DFT results

crystal & space group & method & result \\
\hline
CsCl-type YRh & - & DFT (PBEsol) & cell volume (Z = 1) 38.73 Å³ \\
Y2InGe2 & P4/mbm & r2SCAN meta-GGA & volume of the conventional unit cell (10 atoms) 228.1 Å³ \\